DFT (PBEsol) run on Co3CdN [Pm-3m] finished: volume of the unit cell = 54.32 Å³, number of atoms in the cell = 5
B3LYP run on KTA (potassium titanyl arsenate) finished: volume of the unit cell = 961.3 Å³, number of atoms in the cell = 64, volume per atom = 15.02 Å³
DFT (r2SCAN) run on Sc3SbSe2 [C2/c] finished: volume of the unit cell = 529.4 Å³, number of atoms in the cell = 24
DFT (PBEsol) run on SbTeS [P-1, no. 2] finished: volume of the unit cell = 167.5 Å³, number of formula units Z = 2, volume per atom = 27.92 Å³
PET-OMat-S (machine-learned potential) run on RbTlS2 [P-6m2, no. 187] finished: volume of the unit cell = 134.9 Å³, number of atoms in the cell = 4
PET-OMat-S (machine-learned potential) run on Cd2Zn3S3Te2 [Cm, no. 8] finished: volume of the unit cell = 517.7 Å³, number of formula units Z = 2, volume per atom = 25.89 Å³
DFT (PBEsol) run on LaGa2 [P6/mmm, no. 191] finished: volume of the unit cell (3 atoms) = 69.27 Å³
DFT (r2SCAN) run on Ti5Ga4 [P6_3/mcm, no. 193] finished: volume of the unit cell (Z = 2) = 286.0 Å³
DFT (r2SCAN) run on TiSiGe [Fdd2] finished: volume of the unit cell = 357.7 Å³, number of atoms in the cell = 24
DFT (r2SCAN) run on cubic AlBiO3 finished: volume of the unit cell = 53.04 Å³, number of formula units Z = 1, volume per atom = 10.61 Å³
PET-OMATPES (a learned potential that was trained on r²SCAN), at its own relaxed structure and not DFT's run on α-bismuth oxide finished: volume of the unit cell (20 atoms) = 328.4 Å³, volume per atom = 16.42 Å³
DFT (PBEsol) run on Nb2W2CN [P4mm, no. 99] finished: volume of the unit cell = 75.12 Å³, number of atoms in the cell = 6
DFT (PBE) run on CaO2H2 [Pmmn, no. 59] finished: volume of the unit cell (Z = 2) = 113.0 Å³
DFT (PBEsol) run on PbSO3 [P21/m] finished: volume of the unit cell = 144.9 Å³, number of formula units Z = 2
DFT (PBEsol) run on Sc3As2 [R-3m, no. 166] finished: volume of the unit cell (hexagonal axes) = 330.2 Å³, number of atoms in the cell = 15
MACE-MPA-0 (machine-learned potential) run on GeO2 [C2/c] finished: volume of the unit cell (Z = 8) = 409.2 Å³, volume per atom = 17.05 Å³